Within HSE06, C16H14F3N5O (P21, #4) is found to have a calculated least direct gap of 4.50 eV and a calculated band gap with spin-orbit coupling of 4.47 eV.

Within HSE06, La3CoO6 (Cmc21, #36) is found to have an electronic permittivity of 4.14, a refractive index of 2.04, a birefringence of 0.097, a reflectance below the gap of 0.116 and an electronic polarisability of 19.3 Å³ per formula unit.